{"formula": "EuOsIrSi2", "sg": "I-4m2", "xc": "DFT (r2SCAN)", "energy above hull [meV/atom]": 0.0, "cohesive energy [eV/atom]": 6.22, "states at Fermi level [per eV per atom]": 0.62, "unenhanced Sommerfeld coefficient [mJ/(mol K²)]": 7.30, "density [g/cm³]": 11.36, "formation energy with spin-orbit coupling [eV/atom]": -0.856}
{"formula": "NiPt₃Co₄", "sg": "Immm, No. 71", "xc": "PBEsol+DMFT", "electronic heat capacity coefficient γ [mJ/(mol K²)]": 158.96}